Compound & Space group & Theory & Result \\
\hline
PbInS$_{2}$ & P4/mmm, No. 123 & AM05 & unit cell volume (4 atoms) 96.66 Å³ \\
C$_{7}$H$_{8}$BrNO & P$\bar{1}$, No. 2 & r2SCAN+rVV10 & unit cell volume 734.4 Å³; number of atoms in the cell 72; volume per atom 10.20 Å³ \\
Hf2TiGeO8 & Cmmm & vdW-DF & unit cell volume 284.8 Å³; number of formula units Z 2 \\
Mo3MnAl2C2 & P3m1 & r²SCAN & unit cell volume (8 atoms) 102.1 Å³ \\
SrCuZnGe2 & I-4m2 & vdW-DF-C09 & unit cell volume (10 atoms) 189.6 Å³ \\
PbF$_{4}$ & I$\bar{4}$3m, No. 217 & LDA & unit cell volume (Z = 2) 125.6 Å³ \\
Zn$_{4}$CuMn$_{3}$ & Im$\bar{3}$m, No. 229 & GGA-PBE & unit cell volume (16 atoms) 218.2 Å³ \\
MgTi2O4 & Fd-3m & GGA-PBEsol & unit cell volume 599.2 Å³; number of formula units Z 8 \\
K$_{2}$Si$_{2}$O$_{5}$ & Cc, No. 9 & HSE & unit cell volume (Z = 12) 1693 Å³ \\
MnCrV$_{3}$ & Cmcm, No. 63 & r²SCAN & unit cell volume (20 atoms) 242.4 Å³ \\
La6NO5 & C2/m & r2SCAN+rVV10 & unit cell volume 410.5 Å³; number of atoms in the cell 24; volume per atom 17.11 Å³ \\
AuSe & C2/c, No. 15 & r²SCAN & unit cell volume 182.7 Å³; number of formula units Z 4 \\
Ga$_{2}$Mg$_{2}$Sr & I4/mmm, No. 139 & r²SCAN & unit cell volume 240.4 Å³; number of atoms in the cell 10 \\
ScLa$_{3}$O$_{6}$ & Ia$\bar{3}$, No. 206 & r²SCAN & unit cell volume 1330 Å³; number of formula units Z 8; volume per atom 16.63 Å³ \\
BaCaCo2Si2 & Pmma & r²SCAN & unit cell volume (12 atoms) 274.3 Å³ \\
cubic BAs & F-43m & AM05 & unit cell volume 108.9 Å³; number of atoms in the cell 8; volume per atom 13.61 Å³ \\
ordered ZnS$_{0.75}$Se$_{0.25}$ & Pm, No. 6 & PET-OMat-S (machine-learned potential) & unit cell volume (8 atoms) 168.3 Å³ \\
FeNa$_{5}$Cl$_{8}$ & Cmmm, No. 65 & r2SCAN+U+rVV10 & unit cell volume (28 atoms) 666.7 Å³ \\
Mg$_2$NaAlSe$_4$ & I-42m, no. 121 & GGA-PBEsol & unit cell volume 418.6 Å³; number of atoms in the cell 16; volume per atom 26.16 Å³ \\
Sb$_{2}$Se$_{8}$I & I422, No. 97 & GGA-PBE & unit cell volume 1333 Å³; number of atoms in the cell 44; volume per atom 30.29 Å³ \\
In$_{2}$Se & R$\bar{3}$m, No. 166 & r²SCAN & unit cell volume (hexagonal axes) 495.8 Å³; number of formula units Z 6 \\
GaB$_{2}$As$_{3}$ & P3m1, No. 156 & rMS-RPBEl & unit cell volume 100.7 Å³; number of formula units Z 1; volume per atom 16.78 Å³ \\
cubic La$_{2}$O$_{3}$ & Ia$\bar{3}$, No. 206 & GGA-PBEsol & unit cell volume 1436 Å³; number of atoms in the cell 80; volume per atom 17.95 Å³ \\
Mg$_{9}$Sc$_{2}$La & R$\bar{3}$m, No. 166 & r²SCAN & unit cell volume (hexagonal axes, 36 atoms) 891.0 Å³ \\
CsCl-type RuTi & - & GGA-PBEsol & unit cell volume (Z = 1) 28.23 Å³; volume per atom 14.12 Å³ \\
GaCuSi$_{2}$As$_{4}$ & I$\bar{4}$2m, No. 121 & r²SCAN & unit cell volume 336.8 Å³; number of atoms in the cell 16 \\
HgSe & P63mc & PET-OMat-S+D3(BJ) (machine-learned potential) & unit cell volume 354.5 Å³; number of formula units Z 6 \\
BiAgP$_{2}$Se$_{6}$ & R$\bar{3}$, No. 148 & vdW-DF2 & unit cell volume (hexagonal axes, 60 atoms) 1754 Å³ \\
NbMoRuCo & F-43m & PET-OMat-S (machine-learned potential) & unit cell volume 236.2 Å³; number of formula units Z 4 \\
ZrAgPdAl & F-43m & LDA & unit cell volume (Z = 4) 263.9 Å³; volume per atom 16.49 Å³ \\
Pt$_{2}$HfCa & Amm2, No. 38 & PET-OMAD-S (machine-learned potential) & unit cell volume (Z = 2) 156.1 Å³ \\
GaMg$_{2}$ & P6$_{3}$/mmc, No. 194 & optB86b-vdW & unit cell volume 122.7 Å³; number of formula units Z 2 \\